DFT results

formula; symmetry; case; functional; γel [mJ/(mol K²)]
NaMoCl₆; R-3, #148; +2% uniaxial strain parallel to [0001]; PBEsol+DMFT; 52.784